Computed values

orthorhombic Ba2SiO4 in Pnma, Ba 3d5/2 core level by HSE06 => binding energy relative to the valence band maximum 773.31 eV
LaIrCuGa5 in Imm2 by r2SCAN => C_abs/V of a small sphere in water (400–700 nm) 15 μm²/μm³, C_abs/V of a small sphere in water (700–1350 nm) 5.0 μm²/μm³
rhombohedral HfZnPN in R3̄m by r2SCAN => ratio of bulk modulus to shear modulus 2.14, longitudinal wave velocity 5.18 km/s, S-wave velocity V_S 2.78 km/s, average speed of sound 3.10 km/s, Debye characteristic temperature 376 K, minimum lattice contribution to the thermal conductivity 0.99 W/m·K
Mg₃Hf₂TiN₆, (100) film, about 13 Å thick (on the ordered crystal's own axes), with Mn for the outermost Mg by HSE06 => magnetic moment 0.41 μ_B/atom
La8FeSn2 in C2/m by r2SCAN => density of states at the Fermi energy 0.84 per eV per atom
Na2Te2O5 in C2/c, C on O's site, site 8f at 0.15 0.5 0.25, in the growth that favours it most by r2SCAN with HSE06 band edges (remark: further charges may be stable) => formation energy E_f of the defect with charge -2 for a Fermi level at the top of the valence band 10.58 eV
trigonal Ba₇BiRu₁₆O₄₈ in P31m by r2SCAN => atomic volume 14.7 Å³/atom
sulvanite-type Cu₃TaSe₄ by r2SCAN (remark: signs depend on the cell's orientation) => e14 -0.11 C/m²
triclinic C₉H₁₁N₃O₃S₂ in P1̄ by HSE06 => calculated smallest valence-to-conduction band separation at the same k-point 4.21 eV, calculated band-gap energy (incl. SOC) 4.15 eV
rhombohedral AgSnBi in R3̄m by r2SCAN+rVV10 => atomic volume 28.6 Å³/atom
tetragonal Ta₅Ni₄P₄ in I4/m by r2SCAN => rms displacement of Ta along c at 298 K 0.057 Å, rms displacement of Ta perpendicular to c at 298 K 0.052 Å, rms displacement of Ni along c at 298 K 0.062 Å, rms displacement of Ni perpendicular to c at 298 K 0.068 Å, rms displacement of P along c at 298 K 0.055 Å, rms displacement of P perpendicular to c at 298 K 0.060 Å
Y5Ga2Al in I4/mcm by r2SCAN => density of states at the Fermi energy 0.66 per eV per atom